Simulation summary

Crystal & Space group & Method & Remark & Result \\
\hline
Zn$_{4}$B$_{6}$O$_{12}$Te & I$\bar{4}$3m & r²SCAN & signs depend on the cell's orientation & second-harmonic coefficient (d14) 0.91 pm/V \\
LiSr$_{3}$Be$_{3}$(BO$_{3}$)$_{3}$F$_{4}$ & R3m & r²SCAN & signs depend on the cell's orientation & second-harmonic coefficient (d22) 1.12 pm/V; second-harmonic coefficient (d33) 0.46 pm/V; second-harmonic coefficient (d31) -0.04 pm/V \\
TaSeO$_{5}$ & P1 & r²SCAN & signs depend on the cell's orientation & second-harmonic coefficient (d22) -3.77 pm/V; second-harmonic coefficient (d11) 1.86 pm/V; second-harmonic coefficient (d13) 1.70 pm/V; second-harmonic coefficient (d31) -1.57 pm/V; second-harmonic coefficient (d12) 1.56 pm/V; second-harmonic coefficient (d16) 1.42 pm/V \\
SrCaMgSbP & Cmc21 & r²SCAN & signs depend on the cell's orientation & second-harmonic coefficient (d33) -8.74 pm/V; second-harmonic coefficient (d32) 8.15 pm/V; second-harmonic coefficient (d31) -7.61 pm/V \\
Na$_{3}$MoO$_{3}$N & Pmn2$_{1}$ & r²SCAN & signs depend on the cell's orientation & second-harmonic coefficient (d33) 5.28 pm/V; second-harmonic coefficient (d32) 1.72 pm/V; second-harmonic coefficient (d31) 1.47 pm/V \\
LaSiO$_{3}$F & P$\bar{6}$2c & r²SCAN & signs depend on the cell's orientation & second-harmonic coefficient (d11) 1.22 pm/V \\
ZnInAlSe$_{4}$ & I$\bar{4}$ & r²SCAN & signs depend on the cell's orientation & second-harmonic coefficient (d14) 27.2 pm/V; second-harmonic coefficient (d31) -4.63 pm/V \\
Ca$_{2}$GeSiN$_{4}$ & I$\bar{4}$ & r²SCAN & signs depend on the cell's orientation & second-harmonic coefficient (d14) 7.19 pm/V; second-harmonic coefficient (d31) -2.12 pm/V \\
La$_{3}$InO$_{6}$ & Cmc2$_{1}$ & r²SCAN & signs depend on the cell's orientation & second-harmonic coefficient (d33) -2.30 pm/V; second-harmonic coefficient (d31) 1.06 pm/V; second-harmonic coefficient (d32) 0.13 pm/V \\
In$_{2}$AlN$_{3}$ & Cmc2$_{1}$ & r²SCAN & signs depend on the cell's orientation & second-harmonic coefficient (d33) 5.37 pm/V; second-harmonic coefficient (d31) -2.31 pm/V; second-harmonic coefficient (d32) 1.72 pm/V \\
Ba3SrSi8O8N8 & P1 & r²SCAN & signs depend on the cell's orientation & second-harmonic coefficient (d14) -0.04 pm/V; second-harmonic coefficient (d31) 0.02 pm/V; second-harmonic coefficient (d22) -0.02 pm/V; second-harmonic coefficient (d23) 0.00 pm/V \\
CaNb2F12 & C2 & r²SCAN & signs depend on the cell's orientation & second-harmonic coefficient (d22) -0.11 pm/V; second-harmonic coefficient (d16) 0.10 pm/V; second-harmonic coefficient (d23) 0.00 pm/V; second-harmonic coefficient (d14) 0.00 pm/V \\
AsS$_{5}$F & P1 & r²SCAN & signs depend on the cell's orientation & second-harmonic coefficient (d32) -12.6 pm/V; second-harmonic coefficient (d13) 12.2 pm/V; second-harmonic coefficient (d31) 10.3 pm/V; second-harmonic coefficient (d22) -8.41 pm/V; second-harmonic coefficient (d14) 3.56 pm/V; second-harmonic coefficient (d11) 3.05 pm/V \\
BaZrGe$_{2}$O$_{7}$ & C2 & r²SCAN & signs depend on the cell's orientation & second-harmonic coefficient (d22) -1.25 pm/V; second-harmonic coefficient (d14) -1.14 pm/V; second-harmonic coefficient (d23) 0.97 pm/V; second-harmonic coefficient (d16) -0.12 pm/V \\
ZnSe & R3m & r²SCAN & signs depend on the cell's orientation & second-harmonic coefficient (d33) 25.1 pm/V; second-harmonic coefficient (d31) -10.5 pm/V; second-harmonic coefficient (d22) 3.68 pm/V \\
TeSe3O & P1 & r²SCAN & signs depend on the cell's orientation & second-harmonic coefficient (d11) -94.5 pm/V; second-harmonic coefficient (d23) -50.3 pm/V; second-harmonic coefficient (d33) -25.0 pm/V; second-harmonic coefficient (d13) 14.9 pm/V; second-harmonic coefficient (d14) 14.1 pm/V; second-harmonic coefficient (d16) 13.8 pm/V \\
ordered MgTe$_{0.8}$S$_{0.2}$ & I$\bar{4}$m2 & r²SCAN & signs depend on the cell's orientation & second-harmonic coefficient (d31) -7.46 pm/V \\
CdZn$_{2}$Se$_{3}$ & Cc & r²SCAN & signs depend on the cell's orientation & second-harmonic coefficient (d33) 28.1 pm/V; second-harmonic coefficient (d11) -21.2 pm/V; second-harmonic coefficient (d12) 20.8 pm/V; second-harmonic coefficient (d32) -14.9 pm/V; second-harmonic coefficient (d31) -14.6 pm/V; second-harmonic coefficient (d13) 0.37 pm/V \\
La$_{3}$Ga$_{5}$SiO$_{14}$ & P3 & r²SCAN & signs depend on the cell's orientation & second-harmonic coefficient (d11) -2.03 pm/V; second-harmonic coefficient (d33) 1.20 pm/V; second-harmonic coefficient (d22) -0.57 pm/V; second-harmonic coefficient (d31) -0.43 pm/V \\
DyNiBi & F-43m & r²SCAN & signs depend on the cell's orientation & second-harmonic coefficient (d14) -826 pm/V \\
C$_{2}$H$_{12}$N$_{6}$O$_{8}$S$_{2}$Zn & I$\bar{4}$2d & r²SCAN & signs depend on the cell's orientation & second-harmonic coefficient (d14) -0.79 pm/V \\
Pb$_{4}$Zr$_{3}$TiO$_{12}$ & Pm & r²SCAN & signs depend on the cell's orientation & second-harmonic coefficient (d12) 6.37 pm/V; second-harmonic coefficient (d33) -5.30 pm/V; second-harmonic coefficient (d13) 4.25 pm/V; second-harmonic coefficient (d31) -1.67 pm/V; second-harmonic coefficient (d32) 0.98 pm/V; second-harmonic coefficient (d11) 0.56 pm/V \\
PdSi$_{3}$P$_{4}$ & I$\bar{4}$2m & r²SCAN & signs depend on the cell's orientation & second-harmonic coefficient (d14) -20.7 pm/V \\
LaAg2BiO2Se2 & P4mm & r²SCAN & signs depend on the cell's orientation & second-harmonic coefficient (d31) 112 pm/V; second-harmonic coefficient (d33) -17.5 pm/V \\